Computed values

AuFSn (C2, monoclinic) by r²SCAN → volume-specific absorption cross-section σ_abs/V of a small sphere in H₂O (400–700 nm) 21 μm²/μm³, volume-specific absorption cross-section σ_abs/V of a small sphere in H₂O (700–1350 nm) 6.4 μm²/μm³
GeO5SnSr (C2/c, monoclinic), conduction-band electrons by HSE06 + SOC → maximum power factor divided by relaxation time at 300 K 2.4 ×10¹⁰ W/(m K² s), maximum power factor divided by relaxation time at 600 K 6.8 ×10¹⁰ W/(m K² s), maximum power factor divided by relaxation time at 900 K 12 ×10¹⁰ W/(m K² s)